crystal, symmetry, method, superconducting gap without 4f moments [meV], gap spread without 4f moments [%], London penetration depth without 4f moments [nm], coherence length without 4f moments [nm], Sommerfeld coefficient with phonon enhancement [mJ/(K² mol of formula units)], states of both spins at Fermi level [per eV per atom]
NdRhSi2, "Cmcm, No. 63", r²SCAN, 0.60, 30, 52, 130, 6.6, 0.42